Computed values

Task: estimate the r2SCAN+rVV10 result for LiPbF3 (P63).
Answer: strongest infrared line 87 cm⁻¹, strength of the strongest infrared line 605 km/mol per formula unit, strength per volume of all the infrared lines 28.55 km/mol per Å³ and highest vibration at Γ, without the longitudinal shift 618 cm⁻¹

Task: estimate the r2SCAN+rVV10 result for RbAuSe (Cmcm).
Answer: strongest infrared line 222 cm⁻¹, strength of the strongest infrared line 48 km/mol per formula unit, strength per volume of all the infrared lines 1.61 km/mol per Å³, share of the strongest infrared line in the strength of all 32 % and highest vibration at Γ, without the longitudinal shift 235 cm⁻¹

Task: estimate the r2SCAN result for BaZr2SnO6 (R3m).
Answer: strongest infrared line 210 cm⁻¹, strength of the strongest infrared line 4699 km/mol per formula unit, strength per volume of all the infrared lines 89.64 km/mol per Å³, share of the strongest infrared line in the strength of all 35 % and highest vibration at Γ, without the longitudinal shift 800 cm⁻¹